| compound | space group | system | method | result |
|---|---|---|---|---|
| orthorhombic yttrium oxide fluoride | Pnma | n-type conduction | r2SCAN with spin–orbit coupling | maximum PF/τ at 300 K 19 ×10¹⁰ W/(m K² s); maximum PF/τ at 600 K 42 ×10¹⁰ W/(m K² s); maximum PF/τ at 900 K 58 ×10¹⁰ W/(m K² s) |
| Li5NBr2 | Immm | (001) surface, ending in Br over 2 Li, from the bulk band edges | r²SCAN | surface electron affinity 2.07 eV |
| orthorhombic intermetallic Ni₂Cu₅Ga | Pbam | - | r²SCAN | E_form -0.10 eV per atom |
| tetragonal barium technetium oxide (Ba₂TcO₄) | I4/mmm | - | HSE | E_form -2.41 eV per atom |